Simulation summary

crystal	space group	system	functional	result
Al$_5$In$_2$PAs$_6$	Cm	strained +5.4% in shear between [100] and [010]	r²SCAN	theoretical smallest direct gap 1.649 eV
corrosive sublimate (HgCl$_2$)	R-3m	-	r2SCAN+rVV10	hole mass in the heaviest direction 2.199 mₑ; holes' distance to the next band at their edge 0.02 eV; mean hole mass within the layers 2.20 mₑ
Ga$_2$In$_2$SSe$_3$	P3m1	(0001) in-plane biaxial strain of +4.5%	PBE+D3(BJ)	lowest optical phonon at the zone centre (negative if imaginary) 19.71 cm⁻¹
TiSiC$_2$	P-4m2	(110) in-plane biaxial strain of +2%	BLYP	electron effective mass 0.52 electron masses